At the r²SCAN+DMFT at 600 K with no U on the anions level, monoclinic hafnium vanadium oxide HfVO4 (P2/c) (double counting: following, bands: r2scan, kelvin: 600, wavelength: 633) shows a R(633 nm) from DMFT of 18 %, an α(633 nm) from DMFT of 1.7 per μm, a photon energy at which an insulator's DMFT absorption coefficient reaches 5 μm⁻¹ of 3.3 eV and a solar-weighted absorptance of a 200 nm layer from dynamical mean-field theory of 27.6 %.